Computed values

Ni2InSb (Pmn21) by DFT-PBEsol => unit cell volume 128.4 Å³, number of atoms in the cell 8, volume per atom 16.04 Å³
C6H14N2Te10 (P-1) by r2SCAN+D3(BJ) => unit-cell volume (32 atoms) 566.0 Å³
LiHo(CN2)2 (C2/m, No. 12) by r2SCAN+rVV10 => unit cell volume (Z = 4) 392.3 Å³
BaSr2O3 (Immm, No. 71) by DFT-PBEsol => cell volume V (12 atoms) 227.6 Å³
B2AsP (Pmc21, No. 26) by DFT-PBEsol => unit cell volume (8 atoms) 100.4 Å³
CuHg3GaTe5 (C2221, No. 20) by r2SCAN+rVV10 => unit cell volume (40 atoms) 1257 Å³
ScCm2TaO7 (Imma, No. 74) by DFT-r2SCAN => cell volume V (44 atoms) 584.8 Å³, volume per atom 13.29 Å³
Al2PAs (R3m, No. 160) by SevenNet-l3i5 (machine-learned potential) => unit-cell volume (hexagonal axes, 12 atoms) 264.1 Å³
K3TaSeTe3 (R3m, No. 160) by DFT-HSE06 => conventional cell volume (hexagonal axes, 24 atoms) 930.1 Å³
V3CoNi12 (P4/mmm, No. 123) by DFT-r2SCAN => unit cell volume (Z = 1) 173.8 Å³
Mg4AlB10 (P6/mmm, No. 191) by DFT-r2SCAN => unit cell volume 139.3 Å³, number of atoms in the cell 15, volume per atom 9.290 Å³
MgIn2S4 (Fd-3m) by DFT-r2SCAN => conventional cell volume 1258 Å³, number of formula units Z 8
BiSbSTe2 (Cm, No. 8) by PET-OMat-S+D3(BJ) (machine-learned potential) => unit cell volume (20 atoms) 598.9 Å³
LaRh2P2 (I4/mmm, No. 139) by DFT-PBEsol => unit cell volume 330.4 Å³, number of formula units Z 4
ErSF (P4/nmm, No. 129) by r2SCAN+rVV10 => volume of the unit cell (Z = 2) 92.58 Å³, volume per atom 15.43 Å³
anti-K2NiF4-type Ca4Bi2O by DFT (LDA) => unit cell volume (14 atoms) 346.0 Å³
monoclinic Ba2BiTaO6 by DFT-HSE06 => unit cell volume 313.4 Å³, number of formula units Z 2
C6H10F6N2Si (P2/c, No. 13) by rVV10 => unit cell volume (50 atoms) 468.3 Å³
YSeH (P-6m2, No. 187) by DFT-PBEsol => cell volume (3 atoms) 47.97 Å³, volume per atom 15.99 Å³
In2Al5GaTe4S4 (Cm, No. 8) by PET-OMAD-S+D3(BJ) (machine-learned potential) => cell volume (32 atoms) 794.6 Å³
Y3Au2Al (P4/mmm) by PET-MAD-S 1.6 (machine-learned potential) => conventional cell volume 139.7 Å³, number of formula units Z 1
sodium hydrogen selenate (NaHSeO4) (P21/c, No. 14) by DFT-r2SCAN => unit cell volume (Z = 4) 358.4 Å³
TaMoCN (R3m, No. 160) by DFT-HSE06 => unit cell volume (hexagonal axes, Z = 3) 127.8 Å³
KTlGa2O4 (R-3, No. 148) by DFT-r2SCAN => conventional cell volume (hexagonal axes) 742.1 Å³, number of atoms in the cell 48